Calculations on Ag2GaAl4 [R-3m] with r2SCAN+D3(BJ) (remark: doubtful: it includes the strain energy of another functional's geometry) yield a formation energy of 0.00 eV atom⁻¹.

With r²SCAN, we obtain for PbEr₂S₄ [Pnma] a formation energy of -1.91 eV atom⁻¹.

With r²SCAN, we obtain for La₂Pd₅Ga₃ [Ibam] a formation energy of -0.85 eV atom⁻¹.

Calculations on FePd₄PtP [P4/mmm] with r²SCAN yield a formation energy of -0.40 eV atom⁻¹.

With r²SCAN, we obtain for NaSnSb [P6₃mc] a formation energy of -0.32 eV atom⁻¹.

Calculations on Co₇Ni₈Ga [P4/mmm] with r²SCAN yield a formation energy of -0.04 eV atom⁻¹.

With r²SCAN, we obtain for WAl [Fd-3m] a formation energy of -0.07 eV atom⁻¹.

With r2SCAN+U, we obtain for Tl2Pu2Br7 [Cmmm] a formation energy of -1.62 eV atom⁻¹.

Calculations on ZrMnPt₂ [I4/mmm] with r²SCAN yield a formation energy of -0.91 eV atom⁻¹.

With r²SCAN, we obtain for NiCoSe₄ [P2/m] a formation energy of -0.32 eV atom⁻¹.

Calculations on SrY₂ZnO₅ [P6₃/mmc] with r²SCAN yield a formation energy of -3.00 eV atom⁻¹.

Calculations on HfWCN [P3m1] with MACE-MPA-0 (machine-learned potential) yield a formation energy of -0.37 eV atom⁻¹.

With r²SCAN, we obtain for YNi2Sn2 [P4/nmm] a formation energy of -0.50 eV atom⁻¹.

Calculations on NaNi₁₇CuIn₃₆Sn₅ [P1] with r²SCAN yield a formation energy of -0.17 eV atom⁻¹.

With r²SCAN, we obtain for BaSrAu2Si2 [P-6m2] (1 + 1 superlattice) a formation energy of -0.69 eV atom⁻¹.

With r²SCAN, we obtain for Sc₂RhCuGa₄ [Amm2] a formation energy of -0.69 eV atom⁻¹.

Calculations on Mg₂ZnTe₃O₁₂ [P2/c] with HSE yield a formation energy of -1.45 eV atom⁻¹.

With r2SCAN+rVV10, we obtain for CsRb2K3Cl6 [C2/m] a formation energy of -2.28 eV atom⁻¹.

Calculations on K₃Nb₂AsSe₁₁ [Cc] with B3LYP (remark: it relaxed far from the starting structure) yield a formation energy of -0.85 eV atom⁻¹.

Calculations on Fr₃PaS₄ [Cmmm] with r2SCAN+rVV10 yield a formation energy of -1.59 eV atom⁻¹.

Calculations on LuIr₃Si₇ [R-3c] with r²SCAN yield a formation energy of -0.74 eV atom⁻¹.

Calculations on Co₆BGa₂ [P-62m] with vdW-DF-cx (remark: doubtful: it includes the strain energy of another functional's geometry) yield a formation energy of -0.16 eV atom⁻¹.

Calculations on In₆AlP₃As₄ [R3m] with SevenNet-l3i5 (machine-learned potential) yield a formation energy of -0.07 eV atom⁻¹.

Calculations on Pb₃Sn₂S₂Se₃ [R3m] with PET-OMat-S (machine-learned potential) yield a formation energy of -0.51 eV atom⁻¹.